Q: What does r²SCAN give for rhombohedral LiSbN₂ (space group #166)?
A: The volume of the unit cell (hexagonal axes) is 132.6 Å³ and the number of formula units Z is 3.